Calculations on Zn2Co3MoS8 [P-43m] with DFT-HSE06 yield a theoretical Eg (direct) of 1.45 eV and a theoretical Eg^SOC of 1.25 eV.
Calculations on BaMnF4 (barium manganese fluoride) [I41/amd] with DFT-HSE06 yield a theoretical Eg (direct) of 5.15 eV.
Calculations on Y4Cu6MnS10 [P-1] with DFT-r2SCAN yield a theoretical Eg (direct) of 1.73 eV.
With LC-ωPBE, we obtain for Y2Mo4O15 (yttrium molybdenum oxide) [P21/c] (structure from r2SCAN relaxation) a theoretical Eg (direct) of 10.38 eV.
Calculations on RbPt2S3 (rubidium platinum sulfide) [P-3m1] with DFT-HSE06 yield a theoretical Eg (direct) of 2.32 eV, a theoretical Eg^SOC of 2.17 eV and a theoretical lowest direct energy gap with spin–orbit effects of 2.17 eV.
Calculations on Ga(NO2)(NO3)4 [I-4] with DFT-HSE06 yield a theoretical Eg (direct) of 3.85 eV.
Calculations on Sr2CuO2F2 [I4/mmm] with DFT-HSE06 yield a theoretical Eg (direct) of 3.79 eV.
Calculations on Gd2VO4(AsO4) [I-4m2] with DFT-HSE06 yield a theoretical Eg (direct) of 5.05 eV.
Calculations on AgCu3O4 (silver copper oxide) [P42/m] with DFT-HSE06 yield a theoretical Eg (direct) of 1.70 eV.
With HSE06+D3, we obtain for ZnAlON [Pca21] a theoretical Eg (direct) of 3.77 eV, a D_calc of 4.71 g/cm³ and an E_compound − E_competing phases of 25 meV/atom.
Calculations on CuMgSi2O6 [C2/c] with DFT-HSE06 yield a theoretical Eg (direct) of 3.86 eV.
With r²SCAN+rVV10, we obtain for NaAgPtBr6 (sodium silver platinum bromide) [P-31c] a theoretical Eg (direct) of 1.24 eV and a theoretical Eg^SOC of 1.20 eV.
With HSEsol, we obtain for Ba2Sb2Te5 [P212121] a theoretical Eg (direct) of 1.26 eV, a theoretical Eg^SOC of 1.02 eV, a D_calc of 6.02 g/cm³ and an E_compound − E_competing phases of 55 meV/atom.
Calculations on NaAgReCl6 (sodium silver rhenium chloride) [P-31c] with DFT-HSE06 yield a theoretical Eg (direct) of 2.79 eV.
Calculations on BaAg2Cl8 [I422] with DFT-HSE06 yield a theoretical Eg (direct) of 1.70 eV and a theoretical Eg^SOC of 1.60 eV.
With DFT-HSE06, we obtain for V(SO4)2Cl [C2/m] a theoretical Eg (direct) of 2.05 eV.
Calculations on Ba2ZrS4 (barium zirconium sulfide) [I4/mmm] with DFT-HSE06 yield a theoretical Eg (direct) of 1.55 eV.
With DFT-HSE06, we obtain for Sr3WO6 (strontium tungsten oxide) [P21/c] a theoretical Eg (direct) of 4.74 eV.
With DFT-HSE06, we obtain for Sr2MoO5 [Pnma] a theoretical Eg (direct) of 3.56 eV.
With DFT-HSE06, we obtain for CuSO4 [Pnma] a theoretical Eg (direct) of 3.94 eV.
With DFT-HSE06, we obtain for SiSeS [C2/m] a theoretical Eg (direct) of 3.54 eV and a theoretical Eg^SOC of 3.15 eV.
Calculations on C22H20Mn2N4O12P2 [P-1] with DFT-HSE06 yield a theoretical Eg (direct) of 3.03 eV.
With DFT-HSE06, we obtain for Ni3Co3Te2O16 [Cm] a theoretical Eg (direct) of 0.43 eV.
With DFT-HSE06, we obtain for Y2Br3 (yttrium bromide) [C2/m] a theoretical Eg (direct) of 1.26 eV and a theoretical Eg^SOC of 1.17 eV.